First-principles data

monoclinic Ga<sub>2</sub>Mn<sub>3</sub>O<sub>8</sub> in C2/m
functional: r2SCAN+U
rms displacement u<sub>rms</sub> of O along [100] at T = 298 K: 0.079 angstrom
rms displacement of O along the b axis at 298 K: 0.067 angstrom
rms displacement of O along c at 298 K: 0.078 angstrom

orthorhombic MoCa<sub>3</sub>N<sub>4</sub> in Pmn2<sub>1</sub>
functional: DFT (r2SCAN)
rms displacement u<sub>rms</sub> of N along [100] at T = 298 K: 0.088 angstrom
rms displacement of N along the b axis at 298 K: 0.087 angstrom
rms displacement of N along c at 298 K: 0.097 angstrom

monoclinic PrLiO<sub>2</sub> in P2<sub>1</sub>/c
functional: DFT (r2SCAN)
rms displacement u<sub>rms</sub> of Li along [100] at T = 298 K: 0.098 angstrom
rms displacement of Li along the b axis at 298 K: 0.090 angstrom
rms displacement of Li along c at 298 K: 0.153 angstrom
rms displacement u<sub>rms</sub> of Pr along [100] at T = 298 K: 0.066 angstrom
rms displacement of Pr along the b axis at 298 K: 0.063 angstrom
rms displacement of Pr along c at 298 K: 0.068 angstrom

triclinic FeLi<sub>4</sub>N<sub>2</sub> in P-1
functional: DFT (r2SCAN)
rms displacement u<sub>rms</sub> of N along [100] at T = 298 K: 0.110 angstrom
rms displacement of N along the b axis at 298 K: 0.110 angstrom
rms displacement of N along c at 298 K: 0.088 angstrom

triclinic CoAgPO<sub>4</sub> in P-1
functional: r2SCAN+U
rms displacement u<sub>rms</sub> of Ag along [100] at T = 298 K: 0.180 angstrom
rms displacement of Ag along the b axis at 298 K: 0.097 angstrom
rms displacement of Ag along c at 298 K: 0.133 angstrom
rms displacement u<sub>rms</sub> of Co along [100] at T = 298 K: 0.096 angstrom
rms displacement of Co along the b axis at 298 K: 0.080 angstrom
rms displacement of Co along c at 298 K: 0.082 angstrom

hexagonal CuKTe in P6<sub>3</sub>/mmc
functional: r2SCAN+rVV10
rms displacement of K along c at 298 K: 0.128 angstrom
root-mean-square displacement of potassium perpendicular to the c axis at 298 K: 0.140 angstrom
rms displacement of Cu along c at 298 K: 0.141 angstrom
root-mean-square displacement of copper perpendicular to the c axis at 298 K: 0.110 angstrom
rms displacement of Te along c at 298 K: 0.140 angstrom
root-mean-square displacement of tellurium perpendicular to the c axis at 298 K: 0.092 angstrom

Rb2BiMoO4(PO4) in Ibca
functional: DFT (r2SCAN)
rms displacement u<sub>rms</sub> of Mo along [100] at T = 298 K: 0.122 angstrom
rms displacement of Mo along the b axis at 298 K: 0.116 angstrom
rms displacement of Mo along c at 298 K: 0.097 angstrom
rms displacement u<sub>rms</sub> of P along [100] at T = 298 K: 0.078 angstrom
rms displacement of P along the b axis at 298 K: 0.074 angstrom
rms displacement of P along c at 298 K: 0.115 angstrom

triclinic ZnBaP<sub>2</sub>O<sub>7</sub> in P-1
functional: DFT (r2SCAN)
rms displacement u<sub>rms</sub> of P along [100] at T = 298 K: 0.078 angstrom
rms displacement of P along the b axis at 298 K: 0.090 angstrom
rms displacement of P along c at 298 K: 0.077 angstrom
rms displacement u<sub>rms</sub> of O along [100] at T = 298 K: 0.104 angstrom
rms displacement of O along the b axis at 298 K: 0.114 angstrom
rms displacement of O along c at 298 K: 0.099 angstrom

Ce2O3 in P-3m1
functional: r2SCAN+U
rms displacement of Ce along c at 298 K: 0.074 angstrom
root-mean-square displacement of cerium perpendicular to the c axis at 298 K: 0.077 angstrom
rms displacement of O along c at 298 K: 0.100 angstrom
root-mean-square displacement of oxygen perpendicular to the c axis at 298 K: 0.098 angstrom

monoclinic TmSO<sub>5</sub>H in P2<sub>1</sub>/c
functional: DFT (r2SCAN)
rms displacement u<sub>rms</sub> of Tm along [100] at T = 298 K: 0.071 angstrom
rms displacement of Tm along the b axis at 298 K: 0.077 angstrom
rms displacement of Tm along c at 298 K: 0.067 angstrom
rms displacement u<sub>rms</sub> of H along [100] at T = 298 K: 0.160 angstrom
rms displacement of H along the b axis at 298 K: 0.133 angstrom
rms displacement of H along c at 298 K: 0.165 angstrom

orthorhombic ScY<sub>2</sub>SbO<sub>7</sub> in Imma
functional: DFT (r2SCAN)
rms displacement u<sub>rms</sub> of Y along [100] at T = 298 K: 0.079 angstrom
rms displacement of Y along the b axis at 298 K: 0.076 angstrom
rms displacement of Y along c at 298 K: 0.079 angstrom
rms displacement u<sub>rms</sub> of Sc along [100] at T = 298 K: 0.064 angstrom
rms displacement of Sc along the b axis at 298 K: 0.061 angstrom
rms displacement of Sc along c at 298 K: 0.061 angstrom

CdI2-type TiCl<sub>2</sub>
functional: r2SCAN+U+rVV10
rms displacement of Ti along c at 298 K: 0.130 angstrom
root-mean-square displacement of titanium perpendicular to the c axis at 298 K: 0.106 angstrom
rms displacement of Cl along c at 298 K: 0.118 angstrom
root-mean-square displacement of chlorine perpendicular to the c axis at 298 K: 0.117 angstrom

triclinic Mg<sub>7</sub>Cu<sub>2</sub>O<sub>9</sub> in P-1
functional: DFT (r2SCAN)
rms displacement u<sub>rms</sub> of O along [100] at T = 298 K: 0.069 angstrom
rms displacement of O along the b axis at 298 K: 0.068 angstrom
rms displacement of O along c at 298 K: 0.065 angstrom

monoclinic MgV<sub>2</sub>O<sub>10</sub>P<sub>2</sub> in P2<sub>1</sub>/c
functional: r2SCAN+U
rms displacement u<sub>rms</sub> of P along [100] at T = 298 K: 0.057 angstrom
rms displacement of P along the b axis at 298 K: 0.059 angstrom
rms displacement of P along c at 298 K: 0.067 angstrom
rms displacement u<sub>rms</sub> of O along [100] at T = 298 K: 0.088 angstrom
rms displacement of O along the b axis at 298 K: 0.081 angstrom
rms displacement of O along c at 298 K: 0.089 angstrom

monoclinic BiSrO<sub>2</sub>F in P2<sub>1</sub>/m
functional: DFT (r2SCAN)
rms displacement u<sub>rms</sub> of Sr along [100] at T = 298 K: 0.097 angstrom
rms displacement of Sr along the b axis at 298 K: 0.088 angstrom
rms displacement of Sr along c at 298 K: 0.099 angstrom
rms displacement u<sub>rms</sub> of Bi along [100] at T = 298 K: 0.111 angstrom
rms displacement of Bi along the b axis at 298 K: 0.093 angstrom
rms displacement of Bi along c at 298 K: 0.095 angstrom

orthorhombic Li<sub>3</sub>SbS<sub>3</sub> in Pna2<sub>1</sub>
functional: DFT (r2SCAN)
rms displacement u<sub>rms</sub> of S along [100] at T = 298 K: 0.130 angstrom
rms displacement of S along the b axis at 298 K: 0.114 angstrom
rms displacement of S along c at 298 K: 0.120 angstrom

triclinic AgSn<sub>4</sub>P<sub>6</sub>O<sub>24</sub> in P-1
functional: DFT (r2SCAN)
rms displacement u<sub>rms</sub> of P along [100] at T = 298 K: 0.072 angstrom
rms displacement of P along the b axis at 298 K: 0.071 angstrom
rms displacement of P along c at 298 K: 0.076 angstrom
rms displacement u<sub>rms</sub> of O along [100] at T = 298 K: 0.107 angstrom
rms displacement of O along the b axis at 298 K: 0.108 angstrom
rms displacement of O along c at 298 K: 0.109 angstrom

orthorhombic Sc<sub>2</sub>SeS<sub>2</sub> in Immm
functional: DFT (r2SCAN)
rms displacement u<sub>rms</sub> of Sc along [100] at T = 298 K: 0.083 angstrom
rms displacement of Sc along the b axis at 298 K: 0.084 angstrom
rms displacement of Sc along c at 298 K: 0.095 angstrom
rms displacement u<sub>rms</sub> of Se along [100] at T = 298 K: 0.076 angstrom
rms displacement of Se along the b axis at 298 K: 0.169 angstrom
rms displacement of Se along c at 298 K: 0.082 angstrom

orthorhombic YOF in Pnma
functional: DFT (r2SCAN)
rms displacement u<sub>rms</sub> of Y along [100] at T = 298 K: 0.063 angstrom
rms displacement of Y along the b axis at 298 K: 0.062 angstrom
rms displacement of Y along c at 298 K: 0.063 angstrom
rms displacement u<sub>rms</sub> of O along [100] at T = 298 K: 0.072 angstrom
rms displacement of O along the b axis at 298 K: 0.072 angstrom
rms displacement of O along c at 298 K: 0.075 angstrom

orthorhombic Au<sub>2</sub>SrP<sub>4</sub> in Fddd
functional: DFT (r2SCAN)
rms displacement u<sub>rms</sub> of Sr along [100] at T = 298 K: 0.134 angstrom
rms displacement of Sr along the b axis at 298 K: 0.161 angstrom
rms displacement of Sr along c at 298 K: 0.145 angstrom
rms displacement u<sub>rms</sub> of Au along [100] at T = 298 K: 0.118 angstrom
rms displacement of Au along the b axis at 298 K: 0.109 angstrom
rms displacement of Au along c at 298 K: 0.127 angstrom

Sr2MnN3 in Cmce
functional: DFT (r2SCAN)
rms displacement u<sub>rms</sub> of N along [100] at T = 298 K: 0.096 angstrom
rms displacement of N along the b axis at 298 K: 0.097 angstrom
rms displacement of N along c at 298 K: 0.084 angstrom

orthorhombic FeBa<sub>2</sub>S<sub>3</sub> in Pnma
functional: r2SCAN+rVV10
rms displacement u<sub>rms</sub> of Ba along [100] at T = 298 K: 0.097 angstrom
rms displacement of Ba along the b axis at 298 K: 0.096 angstrom
rms displacement of Ba along c at 298 K: 0.100 angstrom
rms displacement u<sub>rms</sub> of Fe along [100] at T = 298 K: 0.094 angstrom
rms displacement of Fe along the b axis at 298 K: 0.106 angstrom
rms displacement of Fe along c at 298 K: 0.097 angstrom

Y2ScAlO6 in P21/c
functional: DFT (r2SCAN)
rms displacement u<sub>rms</sub> of Al along [100] at T = 298 K: 0.059 angstrom
rms displacement of Al along the b axis at 298 K: 0.059 angstrom
rms displacement of Al along c at 298 K: 0.057 angstrom
rms displacement u<sub>rms</sub> of O along [100] at T = 298 K: 0.072 angstrom
rms displacement of O along the b axis at 298 K: 0.070 angstrom
rms displacement of O along c at 298 K: 0.072 angstrom

monoclinic Al<sub>4</sub>Sc<sub>2</sub>Ba<sub>6</sub>O<sub>15</sub> in P2/c
functional: DFT (r2SCAN)
rms displacement u<sub>rms</sub> of Al along [100] at T = 298 K: 0.067 angstrom
rms displacement of Al along the b axis at 298 K: 0.062 angstrom
rms displacement of Al along c at 298 K: 0.064 angstrom
rms displacement u<sub>rms</sub> of O along [100] at T = 298 K: 0.095 angstrom
rms displacement of O along the b axis at 298 K: 0.093 angstrom
rms displacement of O along c at 298 K: 0.091 angstrom

alpha-MnMoO4-type VCrO<sub>4</sub>
functional: r2SCAN+U
rms displacement u<sub>rms</sub> of O along [100] at T = 298 K: 0.092 angstrom
rms displacement of O along the b axis at 298 K: 0.094 angstrom
rms displacement of O along c at 298 K: 0.089 angstrom

orthorhombic NiAg<sub>2</sub>F<sub>4</sub> in Pbam
functional: r2SCAN+U
rms displacement u<sub>rms</sub> of Ag along [100] at T = 298 K: 0.103 angstrom
rms displacement of Ag along the b axis at 298 K: 0.139 angstrom
rms displacement of Ag along c at 298 K: 0.141 angstrom
rms displacement u<sub>rms</sub> of Ni along [100] at T = 298 K: 0.091 angstrom
rms displacement of Ni along the b axis at 298 K: 0.103 angstrom
rms displacement of Ni along c at 298 K: 0.088 angstrom